Computed values

orthorhombic zirconium oxide (ZrO2) (space group #29), +1% biaxial strain in the (010) plane; DFT-r2SCAN; wavenumber of the lowest-lying optical phonon at the Brillouin zone centre (negative if imaginary): 119.3 cm^-1; average high-frequency dielectric constant: 5.026; direction-averaged n(0): 2.242 [experiment: unstrained ZrO2 (cubic, Fm-3m): refractive index 2.18 (single crystal, at 589 nm, synthetic gem cubic zirconia); unstrained ZrO2 (phase not stated): electronic permittivity 4.8 (refractive index squared)]
tetragonal niobium gallium boride (Nb4GaB) (space group #124), (332) face; DFT-r2SCAN; surface energy γ: 2.69 J/m²
monoclinic lutetium yttrium oxide (LuY3O6) (space group #5), point defect Y_i; r2SCAN with HSE06 band edges (remark: further charges may be stable); (+3/+2) CTL above the VBM: 3.91 eV; (+3/+2) CTL below the CBM: 1.69 eV; (+2/0) CTL above the VBM: 4.47 eV; (+2/0) CTL below the CBM: 1.12 eV; (0/-1) CTL above the VBM: 5.06 eV; (0/-1) CTL below the CBM: 0.53 eV
trigonal strontium zinc tin fluoride (SrZnSnF6) (space group #149), 119Sn Mössbauer spectrum; DFT-r2SCAN; isomer shift at Sn nuclei (CaSnO3 or SnO2 standard): 4.54 mm/s; QS(Sn): -0.03 mm/s; Vzz at the Sn nucleus: 0.39 ×10²¹ V/m²; quadrupole asymmetry parameter for tin: 0.00
monoclinic Ba2B4Se13 (space group #14), point defect H_i; DD-RSH-CAM; (+1/-1) CTL above the VBM: 1.17 eV; (+1/-1) CTL below the CBM: 1.54 eV
tetragonal scandium ruthenium gold carbide (Sc2RuAuC) (space group #123); DFT-r2SCAN; hyperbolic bandwidth: 0.00 eV; mean imaginary dielectric constant ε₂ due to interband transitions at wavelengths of 800 to 2500 nm: 36
hexagonal sodium barium bismuth arsenide (Na3Ba3Bi2As) (space group #189); r2SCAN+rVV10; hole effective mass mh* in the (001) plane: 0.98 m_e; m*h,∥c: 0.13 m_e
orthorhombic strontium lanthanum titanium oxide (SrLaTiO4) (space group #39); r2SCAN+U; density: 5.72 g/cm^3
VRh (space group Cmmm), neutral Rh vacancy, Rh-rich; DFT-r2SCAN; E_f: 3.07 eV
ordered spinel Li2NiGe3O8; r2SCAN+U; distance between the nearest germanium and oxygen atoms: 1.87 Å; distance between the nearest lithium and oxygen atoms: 1.95 Å; distance between the nearest nickel and oxygen atoms: 2.08 Å
rhombohedral tantalum zinc carbide (Ta2Zn2C) (space group #166); r2SCAN+SOC; cell volume per atom: 14.5 Å³ per atom
B-type Gd2O3 (100) surface, half a layer of O termination above GdO, from the bulk band edges; DFT-r2SCAN; surface ionization potential (IP): 6.12 eV
monoclinic In2Te2Se (space group #9); r2SCAN+rVV10; mean on-site force constant Φii of In: 122 N/m; mean on-site force constant Φii of Te: 100 N/m; mean on-site force constant Φii of Se: 101 N/m
tetragonal Pt5GeSi (space group #123); DFT-r2SCAN; distance between the nearest platinum and silicon atoms: 2.44 Å; distance between the nearest platinum and germanium atoms: 2.77 Å
cubic copper vanadium oxide (CuVO3) (space group #204); DFT-r2SCAN; number of 3d electrons per copper atom in filled states: 9.4; occupied Cu 3d band center relative to the Fermi level: -1.88 eV; number of 3d electrons per vanadium atom in filled states: 3.0; occupied V 3d band center relative to the Fermi level: -4.28 eV; number of 2p electrons per oxygen atom in filled states: 4.9; occupied O 2p band center relative to the Fermi level: -4.70 eV
NbGa3 (space group I4/mmm), (112) surface, ending in NbGa3 over NbGa3; DFT-r2SCAN; workfunction: 4.27 eV
monoclinic HfO2, Al_Hf-Si_Hf pair; DFT-HSE06 (remark: some electrons of Al_Hf–Si_Hf(-3) may be the host's own; some electrons of Si_Hf(-2) may be the host's own); pairing energy (positive if bound) for n-type limit, EF = Ec: 0.05 eV
tetragonal Sr2Cu2CoO2Se2 (space group #139); DFT-r2SCAN; compression modulus: 84 GPa
rhombohedral WAl5 intermetallic (space group #167); DFT-r2SCAN; unscreened Drude plasma frequency ħω_p: 4.07 eV; lowest plasmon energy: 18.28 eV; solar absorptance of an opaque sample: 45 %; daylight transmittance of a 10 nm film: 17 %; hyperbolic bandwidth: 0.00 eV; mean imaginary dielectric constant ε₂ due to interband transitions at wavelengths of 800 to 2500 nm: 21
rhombohedral magnesium zinc selenide (MgZnSe2) (space group #160), point defect Mg_Zn, in the growth that favours it most; r2SCAN+rVV10 with HSE06 band edges; defect formation energy E^f for a mid-gap Fermi level: -0.01 eV
matsubaraite (Sr4Ti5Si4O22) (space group #12); DFT-r2SCAN; root-mean-square displacement of Sr along one axis at 298 K: 0.085 Å; root-mean-square displacement of Ti along one axis at 298 K: 0.070 Å; root-mean-square displacement of Si along one axis at 298 K: 0.062 Å; root-mean-square displacement of O along one axis at 298 K: 0.084 Å
tetragonal TbTi2Ga4 intermetallic (space group #139); DFT-r2SCAN; maximum atomic-sphere spin moment excluding 4f moments: 0.77 Bohr magnetons
amorphous 52.5SiO2-35.8HfO2-11.7Y2O3 (mol%); r2SCAN+rVV10 (remark: a learned potential made the glass); mean Born charge of Hf: 4.64 e; mean Born charge of O: -2.04 e; mean Born charge of Si: 3.37 e; mean Born charge of Y: 3.76 e
HfNbP (space group Pnma); DFT-r2SCAN; density: 10.00 g/cm^3; energy above the convex hull of competing phases: -86 meV atom⁻¹; cohesion energy: 6.52 eV/atom; density of states at the Fermi level: 0.45 per eV per atom